Simulation summary

NpAs [Fm-3m] by LDA -> total spin moment 3.68 μB/formula unit
LaCoIr2Ga4 [R-3m] by r2SCAN -> total spin moment 0.00 μB/formula unit
Li4ZrTiO6 [#5] by r2SCAN -> total spin moment 0.00 μB/formula unit
ScAlCO [#186] by HSEsol -> total spin moment 0.00 μB/formula unit
SrPd5Si3 [#63] by LDA -> total spin moment 0.00 μB/formula unit
NaLiMgO2 [#156] by r2SCAN -> total spin moment 0.00 μB/formula unit
Cs3CrF6 [#225] by PBE+U (remark: another spin order may be lower) -> total spin moment 3.0 μB/formula unit
YGe2Br4F3 [P-6m2] by r²SCAN+rVV10 -> total spin moment 0.00 μB/formula unit